Calculated properties

Formula; Symmetry; Functional; Width of the magnon spectrum from mapping the energies of magnetic orders onto a spin model [meV]; θ_CW (fit to energies of magnetic configurations) [K]; Mean-field T_C from exchange constants fitted to the energies of magnetic configurations [K]; Spin-wave stiffness constant from a fit to the energies of magnetic configurations [meV Å²]
tetragonal CrTeI; I4_1md; r2SCAN+rVV10 fit to orders; 151; 523; 523; 125